First-principles data

CuAsSe [Pbcn] / r2SCAN / dE_g/dP 39.9 meV/GPa / calculated band gap volume deformation potential -2.71 eV / calculated slope of the minimum direct gap vs. ln(V/V0) -2.71 eV / bulk modulus 67.9 GPa
Zn2AuCa2As3 [P63/mmc] / r2SCAN / 400–700 nm absorption cross section per volume of a sphere in water in the small-particle limit 5.8 μm²/μm³ / 700–1350 nm absorption cross section per volume of a sphere in water in the small-particle limit 1.7 μm²/μm³
AlNa3As2 [Ibam] / r2SCAN / net magnetization 0.00 μ_B/atom
Pb2BaAtF5 [P4/nmm] / r2SCAN / distance to the convex hull 0.0 meV atom⁻¹ / crystallographic density Dx 7.60 g/cm^3 / E_form (SOC) -2.709 eV/atom
beta-InSe [P63/mmc], O on Se's site, in the growth that favours it most / r2SCAN+rVV10 with HSE06 band edges / energy of defect formation with the Fermi level at the gap centre 0.86 eV
AlGaAs2 (112) [zincblende (110)]/CdSnP2 (110) junction, lattice match 3 / r2SCAN+rVV10 (remark: not checked against measurements) / valence band offset (AlGaAs2 relative to CdSnP2) -0.01 eV / conduction band offset (AlGaAs2 relative to CdSnP2) 0.53 eV
Bi2Sn6Cu7 [P-3m1] / r2SCAN / G 27 GPa / Young's modulus E 73 GPa
PaCa2Li3S6 [C2/m] / r2SCAN / distance to the convex hull 0.0 meV atom⁻¹ / atomisation energy per atom 4.70 eV/atom / crystallographic density Dx 3.47 g/cm^3 / E_form (SOC) -1.955 eV/atom
ReTa3Se8 [Imm2], neutral selenium vacancy defect (site 3 of 4), 24 atoms per supercell, pure elements as reference / rVV10 / formation energy E_f 2.38 eV
Na2Te2O5 [C2/c], interstitial Te / HSE06 (remark: further charges may be stable) / ε(4+/2+) − Ev 1.17 eV / Ec − ε(4+/2+) 2.92 eV / ε(2+/0) − Ev 1.93 eV / Ec − ε(2+/0) 2.16 eV / ε(0/2-) − Ev 2.90 eV / Ec − ε(0/2-) 1.19 eV
SnTi2O6 [P42/mnm] / the study of doping limits (r2SCAN, against HSE06's band edges) / p-type pinning level E_pin − E_VBM 1.21 eV / n-type doping limit below the conduction band minimum -0.02 eV
Li2FeScSi4O12 [C2] / r2SCAN+U, with HSE06's ε∞ / maximum electromechanical coupling coefficient k_t² 0.2 % / highest longitudinal piezoelectric g constant 13.6 mV m/N / largest ratio of the squared effective piezoelectric coefficient e31,f to the absolute permittivity 0.2 GPa / max. thickness-shear k² 0.3 %
Sn6SiO8 [F-43m] / PBEsol / median photon energy hν for optical transitions 4.660 eV / Poisson's ratio (Voigt–Reuss–Hill average) 0.286 / polycrystalline P-wave velocity 3.668 km s⁻¹ / transverse sound velocity vt of the polycrystalline aggregate 2.007 km s⁻¹ / elastic-constant Debye temperature TD 253.6 K
cesium bisulfate (CsHSO4) [P21/c], (1 0 0) surface plane, O termination above O and Cs, from the bulk band edges / HSE06 / surface ionization potential 8.14 eV
ZnCdHg2S4 [I-42m] / r2SCAN / maximum polar LO phonon wavenumber 302 cm^-1
SnHf3O8 [P2], hafnium vacancy defect, Wyckoff 1a (0, 0, 0), at the chemical potential limit that most favors the defect / r2SCAN with HSE06 band edges / energy of defect formation with the Fermi level at the gap centre 5.05 eV